Computed values

Crystal & Symmetry & Case & Theory & Result \\
\hline
CuAu$_{3}$In$_{5}$Sn$_{3}$ & Cm & - & r2SCAN meta-GGA & calculated band gap 0.0 eV \\
Mg$_{2}$Si$_{2}$As$_{3}$P & C2 & at a temperature of 300 K & r2SCAN meta-GGA & median MFP of heat-carrying phonons 220 nm; median v$_{g}$ of heat-carrying phonons 3.1 km/s; τ$_{median}$ of heat-conducting phonons 62 ps \\